Calculated properties

Q: What does r2SCAN give for Li4Ca4Si2S5 in R-3m?
A: The B0 is 56 GPa.

Q: What does PBEsol give for TlAgSiSe4 in I-4, no. 82?
A: The E_f is -0.28 eV per atom.

Q: What does r2SCAN give for BiIrCa4 in C2/c, no. 15?
A: The calculated density is 5.05 g/cm^3.

Q: What does r2SCAN give for NiPt2Mg in P4/mmm, no. 123 (spins ferromagnetic)?
A: The density of states N(E) averaged over approximately EF ± 0.4 eV is 0.637 states/eV per atom, the spin polarization near EF is -41.22 %, the G_VRH is 80.90 GPa, the isotropic Young's modulus in the Voigt–Reuss–Hill (VRH) scheme is 211.4 GPa, the second-order elastic constant C11 is 262.9 GPa and the second-order elastic constant C12 is 143.6 GPa.

Q: What does r2SCAN give for In2MnHf6 in P-62m, no. 189?
A: The electronic DOS at the Fermi energy is 0.62 per eV per atom.

Task: estimate the r2SCAN result for GaCo4CuSe8 in F-43m, no. 216 (at 600 K).
Answer: median free path of the heat carriers 52 nm, v_median of heat-carrying phonons 2.6 km/s and median phonon scattering time for heat-carrying modes 17 ps

Q: What does r2SCAN give for InPd2Tb2 in P4/mbm, no. 127?
A: The C11 is 130 GPa, the C12 is 76.7 GPa, the C13 is 75.5 GPa, the C33 is 124 GPa, the C44 is 44.4 GPa and the C66 is 41.4 GPa.

Q: What does r2SCAN give for LaNiGe2 in Cmcm?
A: The calculated density is 7.36 g/cm^3, the formation energy with respect to competing phases is -47 meV/atom, the cohesive energy per atom is 4.89 eV per atom and the D(EF) is 0.45 per eV per atom.